DFT results

formula, symmetry, functional, unit cell volume (4 atoms) [Å³]
TaW, "Cmmm, No. 65", EAM (force field), 67.06